DFT results

When Na2HfGe2O7 (P-1) is calculated with HSE06, the calculated least direct gap is 5.59 eV, the calculated band gap with spin-orbit coupling is 5.59 eV and the calculated least direct gap with spin-orbit coupling is 5.59 eV.
We ran r2SCAN on Al2Ni4TiSc (P4/mmm, no. 123) and found that its density of states within about 0.2 eV of the Fermi level is 0.625 states/eV per atom.
When Li3Cl2At (Imm2, no. 44) is calculated with LDA (VWN), the calculated smallest direct gap is 3.067 eV.
When AuNaI6 (P-1, no. 2) is calculated with HSE06, the lattice constant a is 4.827 Å, the lattice constant b is 7.674 Å, the lattice constant c is 10.56 Å, the density is 4.251 g/cm³ and the mean distance to the nearest neighbour is 2.738 Å.
When NpRa2S6 (P4_2/nmc, no. 137) is calculated with r²SCAN+rVV10 shifted to the HSE06 gap, the refractive index at 589 nm (across c) is 2.83 and the refractive index at 589 nm (along c) is 2.59.
When a native S interstitial in thallium bismuth disulfide (R-3m, no. 166) (in the growth limit that most favours this defect) is calculated with r²SCAN+rVV10 with HSE06 band edges, the formation energy with Fermi level at valence band top (charge +4) is 1.66 eV, the formation energy with Fermi level at valence band top (charge +3) is 1.83 eV, the formation energy with Fermi level at valence band top (charge +2) is 1.55 eV, the formation energy with Fermi level at valence band top (charge +1) is 1.35 eV, the formation energy with Fermi level at valence band top (charge 0) is 1.02 eV and the formation energy with Fermi level at valence band top (charge -1) is 2.20 eV.
We ran r2SCAN on In3Nb2Ti4C3 (C2/c, no. 15) and found that its resistivity times mean free path along worst axis is 38.3 ×10⁻¹⁶ Ω m².
We ran r²SCAN+rVV10 on a bilayer of YAgP2Se6 and found that its normal stiffness is 41.1 GPa/nm, its shear stiffness is 17.5 GPa/nm and its gap between the layers' outermost nuclei is 3.15 Å.
We ran PBEsol on ordered Mg0.5Zn0.5O (Pmc2_1, no. 26) and found that its lowest optical phonon at the zone centre (negative if imaginary) is 95.56 cm⁻¹, its mean lattice thermal conductivity at 300 K is 29.32 W/(m K) and its mean lattice thermal conductivity at 300 K with a single isotope of each element is 31.34 W/(m K).
We ran r2SCAN on Pt4MoV (P4/mmm, no. 123) and found that its mean Bader charge (V) is 1.21 e, its mean Bader charge (Mo) is 0.97 e and its mean Bader charge (Pt) is -0.55 e.
We ran r²SCAN + SOC on CeLi2Rb2Se4 (C2/m, no. 12) and found that its r2SCAN gap with the coupling is 0.96 eV.
When Fe4MgGe6 (I-42m, no. 121) is calculated with r2SCAN, the mean Bader basin volume (Mg) is 6.6 Å³, the mean Bader basin volume (Fe) is 12.6 Å³ and the mean Bader basin volume (Ge) is 18.4 Å³.